DFT results

compound; space group; case; theory; remark; result
BiTiO3Cl; C2/m; -; r2SCAN shifted to the HSE06 gap+SOC; -; "refractive index at 589 nm at 34° to the c axis 2.31; refractive index n along [010] at λ = 589 nm 2.44; n (λ = 589 nm, E at 15° to a) 2.48"
Ni4In2Sn; R-3m; -; vdW-DF-cx; doubtful: it includes the strain energy of another functional's geometry; formation energy from the elements 0.22 eV/atom
LaAlSi2S6; R3; -; an estimate of Ce³⁺'s light (r2SCAN+U ΔSCF and a learned potential's force constants, scaled to measurement); -; estimated photon energy of 5d → 4f emission from trivalent cerium 2.29 eV
neodymium magnesium titanate; P21/c; temp. 300 K; DFT (r2SCAN); -; "median mean free path of heat carriers 80 nm; median group speed of heat-conducting phonon modes 3.4 km s⁻¹; thermal-conductivity-weighted median phonon lifetime 20 ps"
PbPtF6; R-3m; electrons; r2SCAN+SOC; -; "maximum power factor divided by relaxation time at 300 K with a Seebeck coefficient magnitude of at least 100 μV/K 3.3 ×10¹⁰ W/(m K² s); maximum power factor divided by relaxation time at 600 K with a Seebeck coefficient magnitude of at least 100 μV/K 14 ×10¹⁰ W/(m K² s)"
Cd4STe3; P3m1; -; HSE12; -; volume per atom 32.7 Å³/atom
β-zirconium monosilicide; Cmcm; temp. 600 K; DFT (r2SCAN); -; "frequency at 50% cumulative lattice thermal conductivity 99 1/cm; frequency at 90% cumulative lattice thermal conductivity 164 1/cm"
Cs4RbReO6; C2/m; -; hybrid DFT (HSE06); -; calculated band gap 3.56 eV
Sr2Rh3Ga; R-3m; -; DFT (r2SCAN); metallic, and in good metals electrons carry most of the heat; "K/G 2.47; vl 4.44 km s⁻¹; shear sound velocity 2.28 km s⁻¹; Debye velocity 2.55 km s⁻¹; Debye temperature TD 284 K; minimum lattice contribution to the thermal conductivity 0.70 W/(m·K)"
AuSn5Sb4; I4/mmm; -; r2SCAN+rVV10; -; "C11 98.7 GPa; C12 61.3 GPa; C13 28.5 GPa; C33 134 GPa; C44 10.7 GPa; C66 59.6 GPa"
MgZn3Zr4Rh4; I4mm; -2.4% uniaxial strain along [001]; PET-OMat-S (machine-learned potential); -; frequency of the lowest Γ-point optical mode (negative values denote imaginary frequencies) 61.46 1/cm
InGa3P3Sb; P3m1; with the lattice vectors of InGa3As3Sb; hybrid DFT (HSE06); without LO-TO splitting; highest Γ-point phonon frequency 336 1/cm